Computed values

We ran r²SCAN on FeGeOS (No. 29) and found that its hole mass (along c) is 9.3 m_e, its hole mass (along a) is 19 m_e and its hole mass (along b) is 32 m_e. We ran r²SCAN on YSc<sub>2</sub>Ir (No. 62) and found that its states at Fermi level with spin-orbit coupling is 0.96 per eV per atom and its cohesive energy with spin-orbit coupling is 5.25 eV/atom. When BaNiPdGa (No. 10) (1/1 superlattice) is calculated with SevenNet-0 (machine-learned potential), the formation energy is -0.50 eV/atom. When C<sub>14</sub>H<sub>15</sub>ClN<sub>2</sub> (No. 4) is calculated with r2SCAN+rVV10, the electron mass (along b) is 4.4 m_e and the electron mass (along c) is 28 m_e. When ordered ZnSn<sub>0.5</sub>Ge<sub>0.5</sub>As<sub>2</sub> (No. 82) is calculated with r²SCAN, the largest longitudinal e is 0.13 C/m², the largest longitudinal d is 1.2 pC/N, the largest shear d is 2.8 pC/N, the size of hydrostatic d is 0.0 pC/N, the largest longitudinal g is 9.0 mV m/N and the largest thickness coupling k2 is 0.1 %. When C<sub>7</sub>H<sub>8</sub>Br<sub>2</sub> (No. 2) is calculated with r2SCAN+rVV10 shifted to the HSE06 gap, the calculated onset above band gap is 0.12 eV, the onset of direct absorption at 10 per μm is 2.91 eV, the direct absorption at 589 nm is 0.00 per μm and the efficiency of an ideal solar cell 0.5 μm thick by direct absorption is 6.5 %. When Na<sub>2</sub>Li<sub>2</sub>IrO<sub>4</sub> (No. 12) is calculated with r²SCAN, the effective density of valence states at 300 K is 3.3e+20 per cm³, the distance to the next valence band of its spin is 0.55 eV and the distance to the valence top of the other spin is 0.22 eV. We ran r2SCAN+rVV10 on AsTe (No. 2) and found that its mean Bader basin volume (As) is 23.9 Å³ and its mean Bader basin volume (Te) is 38.5 Å³. When SrV<sub>4</sub>O<sub>9</sub> (No. 85) is calculated with r2SCAN+U, the mean linear thermal expansion (100 K) is 6.7 ppm/K, the mean linear thermal expansion (200 K) is 11.1 ppm/K, the mean linear thermal expansion (300 K) is 12.8 ppm/K, the mean linear thermal expansion (400 K) is 13.5 ppm/K and the mean linear thermal expansion (500 K) is 13.9 ppm/K. When RhSnTe (No. 61) is calculated with r²SCAN, the bulk modulus is 104 GPa. We ran r²SCAN on D019 Fe<sub>3</sub>Sn (temp. 300 K) and found that its cubic forces at classical thermal displacements percent of harmonic is 18, its four phonon percent of heat carrying phonons scattering is 6 and its tunnelling percent of conductivity is 13. We ran r²SCAN on Pd<sub>3</sub>CuAu<sub>2</sub> (No. 65) and found that its states at the Fermi level per eV per atom of its element (Pd 4d) is 0.60, its states at the Fermi level per eV per atom of its element (Cu 3d) is 0.19 and its states at the Fermi level per eV per atom of its element (Au 5d) is 0.16.